Formula  Space group  Theory  Result
rhombohedral CdSnAs  R3̄m  r2SCAN+rVV10  volume of the conventional unit cell (hexagonal axes, 18 atoms) 520.6 Å³; volume per atom 28.92 Å³
antimonselite (Sb₂Se₃)  -  HSE06+D3  unit cell volume 542.6 Å³; number of atoms in the cell 20
monoclinic Ti₃Pd₄Cu₂  C2/c  r2SCAN  cell volume V 522.0 Å³; number of atoms in the cell 36; volume per atom 14.50 Å³
tetragonal Sr₄LaZn  P4/mmm  vdW-DF2  volume of the conventional unit cell 263.7 Å³; number of formula units Z 1
orthorhombic Cs₃TaO₄  Pmmn  r2SCAN+rVV10  unit cell volume (16 atoms) 389.9 Å³; volume per atom 24.37 Å³
rhombohedral Pt₄Ag  R3̄m  r2SCAN  conventional cell volume (hexagonal axes, Z = 3) 233.7 Å³; volume per atom 15.58 Å³
Cr4Sn  I4/m  OFR2  cell volume V 127.5 Å³; number of formula units Z 2
Sc6NiZn5  Cmmm  r2SCAN+rVV10  cell volume 426.3 Å³; number of atoms in the cell 24
cubic K₂PbNpO₆  Fm3̄m  r2SCAN  unit cell volume 602.0 Å³; number of atoms in the cell 40; volume per atom 15.05 Å³
orthorhombic TiPtSiGe  Pmn2₁  PET-OMAD-S (machine-learned potential)  unit cell volume 125.2 Å³; number of formula units Z 2; volume per atom 15.65 Å³
orthorhombic Mn₂Pt₅Zn  Pbam  r2SCAN  unit cell volume 235.7 Å³; number of atoms in the cell 16
Au8Cu  I4/mmm  MACE-MPA-0 (machine-learned potential)  volume of the unit cell 315.0 Å³; number of atoms in the cell 18
AuInTeSe  R3m  revPBE  cell volume V (hexagonal axes) 313.9 Å³; number of atoms in the cell 12; volume per atom 26.16 Å³
RuS2  P42/mnm  r2SCAN  cell volume V (Z = 2) 104.0 Å³
hexagonal VFeGe  P6̄2m  PET-OMat-S (machine-learned potential)  conventional cell volume 118.8 Å³; number of atoms in the cell 9
CdSnGe2O7  C2  r2SCAN  volume of the conventional unit cell (Z = 2) 285.1 Å³
orthorhombic Sm₃Tl₅  Cmcm  r2SCAN  cell volume V (Z = 4) 883.5 Å³
tetragonal Lu₁₅BiV₁₆O₆₄  I4̄m2  r2SCAN  unit cell volume 2465 Å³; number of atoms in the cell 192; volume per atom 12.84 Å³
cubic Ta₃Li  Pm3̄n  PET-OMat-S (machine-learned potential)  unit-cell volume (Z = 2) 137.6 Å³
tetragonal ZrPt₂Au  I4̄m2  r2SCAN  unit-cell volume 134.9 Å³; number of atoms in the cell 8; volume per atom 16.86 Å³
cubic Ca₄As₆O₁₉  I23  r2SCAN  unit cell volume 655.4 Å³; number of formula units Z 2; volume per atom 11.30 Å³
monoclinic ZrTiSn₂S₈  C2/m  PET-OMAD-S (machine-learned potential)  cell volume (24 atoms) 527.5 Å³
Nb3TiC2Sn2  P3m1  HSE06  conventional cell volume 123.8 Å³; number of atoms in the cell 8
tetragonal Mg₃ZrAg₄  P4/mmm  HSE06  cell volume V 152.1 Å³; number of atoms in the cell 8